Calculated properties

According to GGA-PBEsol, the Pt-Rh-Al compound PtRhAl₂ (space group Fm3̄m) has a conventional cell volume of 219.6 Å³, a number of formula units Z of 4 and a volume per atom of 13.72 Å³.

According to r²SCAN, SbSe₂ (space group C2/m) has a conventional cell volume (24 atoms) of 694.6 Å³ and a volume per atom of 28.94 Å³.

At the PET-MAD-S 1.6 (machine-learned potential) level, ZnSrAsF (space group P4/nmm) shows a conventional cell volume (Z = 2) of 153.6 Å³.

At the HSE level, Cs₂CF₆ (space group Fm3̄m) shows a conventional cell volume (36 atoms) of 684.4 Å³.

According to r²SCAN, titanium osmium silicide (TiOsSi₆) (space group R3̄) has a conventional cell volume (hexagonal axes) of 391.4 Å³ and a number of atoms in the cell of 24.

At the rMS-RPBEl level, RuH3 (space group Pm-3m) shows a conventional cell volume (Z = 1) of 22.11 Å³ and a volume per atom of 5.527 Å³.

According to DFT-LDA, C15 CaPd2 (space group Fd-3m) has a conventional cell volume of 425.3 Å³ and a number of formula units Z of 8.

At the r2SCAN+rVV10 level, AgPbI3 (space group P21/m) shows a conventional cell volume of 385.6 Å³, a number of atoms in the cell of 10 and a volume per atom of 38.56 Å³.

According to r²SCAN, aluminum boride (Al₃B₂) (space group C2/m) has a conventional cell volume of 1023 Å³, a number of atoms in the cell of 80 and a volume per atom of 12.79 Å³.

At the GGA-PBE level, LaMnAsBi (space group I4/mmm) shows a conventional cell volume of 394.5 Å³, a number of formula units Z of 4 and a volume per atom of 24.66 Å³.

According to GGA-PBEsol, Ga₂MgGeN₄ (space group Pmm2) has a conventional cell volume (8 atoms) of 93.07 Å³.

At the r2SCAN+rVV10 level, silver titanium fluoride (Ag₃TiF₇) (space group R3m) shows a conventional cell volume (hexagonal axes, 33 atoms) of 426.9 Å³.

According to r2SCANh, sodium tungsten oxide (Na₂W₂O₇) (space group C2) has a conventional cell volume of 310.4 Å³ and a number of formula units Z of 2.

At the MACE-MPA-0 (machine-learned potential) level, CuCd2AlSe4 (space group I-4) shows a conventional cell volume of 414.7 Å³ and a number of atoms in the cell of 16.

At the r²SCAN level, europium manganese oxide (Eu₅Mn₂O₁₂) (space group C2/m) shows a conventional cell volume (38 atoms) of 500.1 Å³.

At the r²SCAN level, GaCaSbO₅ (space group C2/c) shows a conventional cell volume of 408.3 Å³ and a number of formula units Z of 4.

At the r2SCAN0 level, thallium bismuth telluride (TlBiTe₂) (space group R3̄m) shows a conventional cell volume (hexagonal axes, Z = 3) of 424.6 Å³.

According to r²SCAN, LiNaTa2O6 (space group Amm2) has a conventional cell volume (20 atoms) of 246.6 Å³.

According to r2SCAN+rVV10, V₂PdS₂Se₄ (space group C2/m) has a conventional cell volume (18 atoms) of 347.1 Å³.

At the GGA-PBE level, the Li-Au compound Li₄Au₃ (space group I4̄3d) shows a conventional cell volume (Z = 4) of 467.3 Å³.

At the GGA-PBEsol level, GaIn₂N₂Sb (space group P3m1) shows a conventional cell volume (12 atoms) of 220.2 Å³.

According to r²SCAN, Au₃Cs₃SbAs (space group R3m) has a conventional cell volume (hexagonal axes) of 861.8 Å³, a number of atoms in the cell of 24 and a volume per atom of 35.91 Å³.

According to HSE06+D3, ZrS2 (space group R-3m) has a conventional cell volume (hexagonal axes, 18 atoms) of 422.8 Å³.

At the BLYP level, M-type hexaferrite Fe₁₂BaO₁₉ shows a conventional cell volume (Z = 2) of 720.6 Å³.

At the r²SCAN level, the Nb-Cr-Mo compound Nb₂CrMo (space group P4/mmm) shows a conventional cell volume (4 atoms) of 63.01 Å³.

According to r²SCAN, tantalum platinum carbide (Ta₂PtC) (space group R3̄m) has a conventional cell volume (hexagonal axes) of 170.0 Å³ and a number of atoms in the cell of 12.

At the GGA-PBEsol level, γ-Fe (remark: not the ground state; doubtful) shows a conventional cell volume (4 atoms) of 39.38 Å³ and a volume per atom of 9.846 Å³.

According to PET-OMat-S+D3(BJ) (machine-learned potential), calcium iodide (CaI₂) (space group R3̄m) has a conventional cell volume (hexagonal axes) of 356.3 Å³ and a number of formula units Z of 3.

According to GGA-PBEsol, In₃PBi₂ (space group P3m1) has a conventional cell volume of 200.7 Å³ and a number of atoms in the cell of 6.

At the GGA-PBEsol level, manganese copper telluride (MnCuTe₂) (space group P3̄m1) shows a conventional cell volume of 82.45 Å³ and a number of formula units Z of 1.

At the r2SCAN+rVV10 level, NiMn₂PdPt₂Co₂ (space group C2/m) shows a conventional cell volume (16 atoms) of 214.4 Å³.

At the GGA-PBE level, SbAlP₂ (space group R3m) shows a conventional cell volume (hexagonal axes, Z = 3) of 321.5 Å³ and a volume per atom of 26.80 Å³.